Computed values

| Crystal | Symmetry | Theory | Density [g/cm³] | Energy above competing phases [meV/atom] | Cohesive energy [eV/atom] |
|---|---|---|---|---|---|
| Na₂Sr₂OTe₂ | I4/mmm | r2SCAN+rVV10 | 4.43 | 38 | 3.89 |